Calculated properties

With LDA, we obtain for PdSr2H4 in No. 139 a unit-cell volume (Z = 2) of 192.2 Å³.